DFT results

r²SCAN+rVV10 gives IrRhSi₂Sr₂ in P-4m2 a formation energy of -0.8 eV per atom.
HSEsol predicts that Ba₃Ga₂Sb₄ in Pnma has a formation energy of -0.9 eV per atom.
r²SCAN+rVV10 gives LuMoO₄ in P-1 a formation energy of -2.9 eV per atom.
GGA-PBEsol gives SrMg2Sn2 in I4/mmm a formation energy of -0.3 eV per atom.
r²SCAN+U predicts that praseodymium cuprate in Cmce has a formation energy of -2.8 eV per atom.
HSE predicts that Na8CdIn6TiS16 in P2/m has a formation energy of -1.0 eV per atom.
BLYP gives Zr2In in I4/mmm a formation energy of -0.2 eV per atom.
r²SCAN gives Na7CuTe2O10 in P-1 a formation energy of -1.6 eV per atom.